Calculated properties

r2SCAN with HSE06 band edges run on Ba2Sn (Pnma, no. 62), K_Ba, 4c site (0.02, 0.25, 0.18) finished: acceptor level (0/−1) above Ev = 0.01 eV, acceptor level (0/−1) below Ec = 0.36 eV
DFT-HSE06 run on KCdSb (P4/nmm, no. 129), Cd_Sb finished: donor level (+1/0) above Ev = 0.36 eV, donor level (+1/0) below Ec = 0.01 eV
DFT-HSE06 run on tetragonal LaOF, H_i finished: transition level (+1/−1) above Ev = 3.56 eV, transition level (+1/−1) below Ec = 2.80 eV
DFT-HSE06 run on MgCdTe2 (R3m, no. 160), Cd_Te, Wyckoff position 3a (0, 0, 0.88) finished: double donor level (+2/+1) above Ev = 1.16 eV, double donor level (+2/+1) below Ec = 1.06 eV, donor level (+1/0) above Ev = 1.22 eV, donor level (+1/0) below Ec = 1.00 eV, acceptor level (0/−1) above Ev = 2.05 eV, acceptor level (0/−1) below Ec = 0.17 eV
DFT-HSE06 run on a-La40O60 (at.%), Mn_La, mean value for the sites sampled (remark: this method failed its lab check; a learned potential made the glass) finished: double donor level (+2/+1) above Ev = 0.82 eV, double donor level (+2/+1) below Ec = 3.93 eV, donor level (+1/0) above Ev = 1.42 eV, donor level (+1/0) below Ec = 3.34 eV, acceptor level (0/−1) above Ev = 2.63 eV, acceptor level (0/−1) below Ec = 2.13 eV
DFT-HSE06 run on wurtzite-derived ZnSiN2, Al_Zn finished: donor level (+1/0) above Ev = 4.78 eV, donor level (+1/0) below Ec = 0.05 eV
DFT-HSE06 run on SrCuSeF (P4/nmm, no. 129), v_F finished: donor level (+1/0) above Ev = 1.68 eV, donor level (+1/0) below Ec = 0.80 eV
DFT-r2SCAN run on zinc-blende InP (F-43m, no. 216), P_In-v_In associate (remark: P_In–v_In(+1) can rearrange into a lower defect; P_In–v_In can rearrange into a lower defect) finished: donor level (+1/0) above Ev = 0.04 eV
DD-RSH-CAM run on Ba2GeO4 (P21/c, no. 14), O_i finished: double donor level (+2/+1) above Ev = 2.15 eV, double donor level (+2/+1) below Ec = 5.41 eV, donor level (+1/0) above Ev = 2.29 eV, donor level (+1/0) below Ec = 5.27 eV, acceptor level (0/−1) above Ev = 3.82 eV, acceptor level (0/−1) below Ec = 3.74 eV
DFT-HSE06 run on La2NBr2F (Ibam, no. 72), v_La (remark: further charges may be stable) finished: triple donor level (+3/+2) above Ev = 1.20 eV, triple donor level (+3/+2) below Ec = 2.56 eV, double donor level (+2/+1) above Ev = 2.00 eV, double donor level (+2/+1) below Ec = 1.77 eV, transition level (+1/−3) above Ev = 2.04 eV, transition level (+1/−3) below Ec = 1.73 eV
DFT-HSE06 run on PbB4O7 (Pmn21), interstitial Pb (remark: further charges may be stable) finished: transition level (+4/+2) above Ev = 0.92 eV, transition level (+4/+2) below Ec = 4.70 eV, double donor level (+2/+1) above Ev = 3.53 eV, double donor level (+2/+1) below Ec = 2.10 eV, donor level (+1/0) above Ev = 3.88 eV, donor level (+1/0) below Ec = 1.75 eV
r2SCAN with HSE06 band edges run on Ag2PO3F (C2/c, no. 15), Cd_Ag, Wyckoff position 4a (0, 0, 0) (remark: further charges may be stable) finished: donor level (+1/0) above Ev = 2.58 eV, donor level (+1/0) below Ec = 0.09 eV